{"formula": "Fm-3m Cu(110) on F-43m InP(110)", "xc": "r2SCAN+rVV10 with HSE06 band edges", "remark": "this method failed a lab check: a barrier's change between two metals on one substrate", "n-type Schottky barrier [eV]": 0.450, "p-type Schottky barrier [eV]": 0.932, "experimental value": "Cu on InP: Schottky barrier for electrons 0.44 eV (300 K, n-type), Schottky barrier for holes 0.85 eV ((110) face, 300 K, p-type, chemically etched surface, I-V)"}
{"formula": "hexagonal AgCoO2(0001) contacted by cementite-type Cr3C(010)", "xc": "r2SCAN+rVV10 with HSE06 band edges", "remark": "this method failed a lab check: a barrier's change between two metals on one substrate", "n-type Schottky barrier [eV]": 1.50, "p-type Schottky barrier [eV]": 1.30}
{"formula": "interface between HfIr3 and GaN(10-10)", "xc": "r2SCAN with HSE06 band edges", "remark": "this method failed its lab check", "n-type Schottky barrier [eV]": 1.09, "p-type Schottky barrier [eV]": 2.07}
{"formula": "monolayer Sb2Te3 on Pt(111)", "xc": "r2SCAN+rVV10 with HSE06 band edges", "remark": "this method failed a lab check: a barrier's change between two contacts, against spectra", "n-type Schottky barrier [eV]": 0.0172, "p-type Schottky barrier [eV]": 0.717}
{"formula": "orthorhombic Zn2SnO4(010) [spinel (110)] contacted by MAX-phase Zr2InN(0001)", "xc": "r2SCAN+rVV10 with HSE06 band edges", "remark": "this method failed a lab check: a barrier's change between two metals on one substrate", "n-type Schottky barrier [eV]": -0.15, "p-type Schottky barrier [eV]": 2.97}
{"formula": "TaN on GaN(0001)", "xc": "r2SCAN with HSE06 band edges", "remark": "this method failed its lab check", "n-type Schottky barrier [eV]": 0.62, "p-type Schottky barrier [eV]": 2.54, "experimental value": "TaN on GaN: Schottky barrier for electrons 0.7 eV (approximate value)"}
{"formula": "Sn(100)/tetragonal zirconia-type HfO2(001) interface", "xc": "r2SCAN+rVV10 with HSE06 band edges", "n-type Schottky barrier [eV]": 1.62}
{"formula": "amorphous In0.8Si0.2O1.6 on GaN", "xc": "r2SCAN with hybrid band edges", "remark": "a learned potential made the glass; this method failed a lab check: barrier for electrons", "conduction-band edge of In0.8Si0.2O1.6 above that of GaN [eV]": -0.957}
{"formula": "interface between Ta2Si and ZnO(10-10)", "xc": "r2SCAN with HSE06 band edges", "remark": "this method failed its lab check", "n-type Schottky barrier [eV]": -0.32, "p-type Schottky barrier [eV]": 2.82}
{"formula": "interface between RhPb and AlGaN2(0001)", "xc": "r2SCAN with HSE06 band edges", "remark": "this method failed its lab check", "n-type Schottky barrier [eV]": 1.30, "p-type Schottky barrier [eV]": 2.88}
{"formula": "rhombohedral CaGa2As2(11-20) contacted by cubic YB6(110)", "xc": "r2SCAN+rVV10 with HSE06 band edges", "remark": "this method failed a lab check: a barrier's change between two metals on one substrate", "n-type Schottky barrier [eV]": 0.87, "p-type Schottky barrier [eV]": -0.47}
{"formula": "Si(001)/TiN(001) heterointerface with Se atoms occupying Si sites", "case": "incorporated dose: 1.35x10^14 at/cm2", "xc": "HSE", "remark": "a lone dopant may differ; an idealized interface; the same calculation in r2SCAN failed its lab check", "ΦBn [eV]": 0.71, "Schottky barrier height to p-type material, φBp [eV]": 0.44}